Simulation summary

trigonal Pt3P2S8 (P-3m1, #164) | r2SCAN shifted to the HSE06 gap with spin–orbit coupling | calculated E_onset − E_g: 0.36 eV | optical absorption edge at 10 μm⁻¹ (direct transitions only): 3.30 eV | optical absorption coefficient for vertical transitions at a wavelength of 589 nm: 0.00 per μm | limiting efficiency of a 0.5-micrometre-thick solar cell based on the direct absorption spectrum: 6.4 %
GaAs3O6 (Cmc21) | r2SCAN+U | net magnetic moment μ: 0.00 μB per atom
glassy Ge13Sb35Te25Se27 (at.%) | r2SCAN+rVV10 (remark: a learned potential made the glass) | high-frequency dielectric constant ε_∞: 16.6 | static dielectric constant (electronic + ionic): 36.1
Ti2NiP2 (P63/mmc) | DFT-r2SCAN | electric field gradient (EFG) V_zz at titanium nuclei: -0.52 ×10²¹ V/m² | EFG asymmetry parameter η at the Ti site: 0.00 | magnitude of C_Q(Ti): 3.11 MHz | highest zero-field quadrupole resonance frequency of the Ti nuclei: 0.666 MHz | electric field gradient (EFG) V_zz at nickel nuclei: -0.35 ×10²¹ V/m² | EFG asymmetry parameter η at the Ni site: 0.00